Calculated properties

DFT-r2SCAN run on ThTcRuP2 in Pnma, orthorhombic finished: net magnetic moment = 0.00 μB/formula unit
DFT-r2SCAN run on Nb5Re in Cmmm finished: net magnetic moment = 0.00 μB/formula unit
rVV10 run on α-VIr in Cmmm finished: net magnetic moment = 0.00 μB/formula unit
r2SCAN+U run on NpAm6O12 in R-3, rhombohedral finished: net magnetic moment = 37.00 μB/formula unit